Calculated properties

crystal; symmetry; system; theory; remark; result
MoAs2; C2/m, monoclinic; initialized in the C2 phase; PET-OMAD-S (machine-learned potential); -; "lowest ω_opt(Γ) (< 0 if imaginary) 138.6 1/cm; average linear thermal expansion coefficient at 300 K 9.418 ×10⁻⁶ K⁻¹; Gruneisen gamma at 300 K 1.727; Cp at 300 K 70.53 J/(mol K); S_298.15 88.05 J/(mol K)"
Ta5Mn; P4/mmm, tetragonal; -; DFT-r2SCAN; -; "E above hull 52 meV per atom; E_coh per atom 7.17 eV per atom; electronic DOS g(EF) 0.81 per eV per atom; Sommerfeld parameter γ from the bare DOS at EF 11.46 mJ/(mol K²); volumetric mass density 15.84 g/cm^3; formation energy per atom including spin-orbit coupling -0.005 eV per atom"
Sr3Fe2O5Cl2; I4/mmm, tetragonal; -; r2SCAN+U; -; "Cv(50 K) 58 J/(mol K); Cv(100 K) 139 J/(mol K); Cv(200 K) 222 J/(mol K); Cv(298 K) 257 J/(mol K); Cv(600 K) 287 J/(mol K); Cv(1000 K) 294 J/(mol K)"
YZnGe2; I4/mmm, tetragonal; -; DFT-r2SCAN; -; "E above hull 74 meV per atom; E_coh per atom 3.85 eV per atom; electronic DOS g(EF) 0.29 per eV per atom; Sommerfeld parameter γ from the bare DOS at EF 2.76 mJ/(mol K²); volumetric mass density 6.39 g/cm^3"
Mo2CrS2Se4; P3m1, trigonal; -; PBEsol+DMFT; not the ground state; Sommerfeld coefficient 6.453 mJ/(mol K²)
Ce2Re2Si2C; C2/m, monoclinic; -; DFT-r2SCAN; -; "E above hull 0.0 meV per atom; E_coh per atom 6.33 eV per atom; electronic DOS g(EF) 0.73 per eV per atom; Sommerfeld parameter γ from the bare DOS at EF 12.11 mJ/(mol K²); volumetric mass density 9.38 g/cm^3; formation energy per atom including spin-orbit coupling -0.610 eV per atom"
HfFeGe2; P4/nmm, tetragonal; -; DFT-r2SCAN; -; "E above hull 4 meV per atom; E_coh per atom 5.11 eV per atom; electronic DOS g(EF) 0.38 per eV per atom; Sommerfeld parameter γ from the bare DOS at EF 3.60 mJ/(mol K²); volumetric mass density 9.69 g/cm^3; formation energy per atom including spin-orbit coupling -0.413 eV per atom"
HfPtSi; Pnma; -; DFT-r2SCAN; -; "lowest ω_opt(Γ) (< 0 if imaginary) 74.47 1/cm; average linear thermal expansion coefficient at 300 K 7.801 ×10⁻⁶ K⁻¹; Gruneisen gamma at 300 K 2.065; Cp at 300 K 69.06 J/(mol K); S_298.15 94.65 J/(mol K)"